wurtzite InN (space group P63mc); PET-OMAD-S (machine-learned potential); unit cell volume 62.12 Å³; number of formula units Z 2
zinc-blende CdTe (space group F-43m); HSE; unit cell volume (Z = 4) 282.7 Å³; volume per atom 35.34 Å³
Ce2Gd4NiO12 (space group P-1); r²SCAN; unit cell volume 259.5 Å³; number of formula units Z 1
Cd2SSe (space group P3m1); Stillinger-Weber (force field); unit cell volume 104.9 Å³; number of formula units Z 1
Mg3CaO4 (space group Cmmm); GGA-PBEsol; unit cell volume (16 atoms) 167.3 Å³; volume per atom 10.45 Å³
Cs2TiTe3 (space group Cmcm); r2SCAN+rVV10; unit cell volume (Z = 4) 999.1 Å³
Cr8Ru (space group I4/mmm); PET-OMat-S (machine-learned potential); unit cell volume 213.9 Å³; number of formula units Z 2; volume per atom 11.89 Å³
ordered Mg0.2Zn0.8S0.8Te0.2 (space group R3m); HSE; unit cell volume (hexagonal axes, 30 atoms) 666.4 Å³